Calculated properties

* Sr2CuO2Br (R-3m): r²SCAN+rVV10 volume of the conventional unit cell (hexagonal axes) 394.7 Å³, number of formula units Z 3, volume per atom 21.93 Å³
* Zr₂As (I4/mmm, tetragonal): SevenNet-l3i5 (machine-learned potential) unit-cell volume 238.3 Å³, number of atoms in the cell 12
* Ca₄OF₆ (P4₂/nmc, tetragonal): r2SCAN volume of the unit cell 316.6 Å³, number of atoms in the cell 22, volume per atom 14.39 Å³
* CaIr₃Sn₇ (R3̄c, rhombohedral): r2SCAN volume of the conventional unit cell (hexagonal axes, Z = 6) 1411 Å³
* D023 ZrAl3 (I4/mmm): r2SCAN unit-cell volume (Z = 4) 275.2 Å³, volume per atom 17.20 Å³
* CsLiPuCl₆ (P3̄1c, trigonal): r²SCAN+rVV10 volume of the conventional unit cell 596.9 Å³, number of atoms in the cell 18
* Mg3ZnCd2O6 (Pm): MACE-MPA-0 (machine-learned potential) unit cell volume (12 atoms) 164.7 Å³
* PbPdSe₂O₆ (C2/c, monoclinic): PBEsol cell volume V (Z = 4) 633.8 Å³, volume per atom 15.84 Å³
* ScAlN₂ (P3m1, trigonal): LDA volume of the unit cell 47.62 Å³, number of atoms in the cell 4
* Ca₃PtSb₂ (Pnma, orthorhombic): r²SCAN+rVV10 unit cell volume 655.4 Å³, number of atoms in the cell 24
* Al₄CS₄ (Cmc2₁, orthorhombic): r2SCAN cell volume 712.1 Å³, number of atoms in the cell 36
* Rb₂CdCl₂F₂ (I4/mmm, tetragonal): r²SCAN+rVV10 cell volume (Z = 2) 323.3 Å³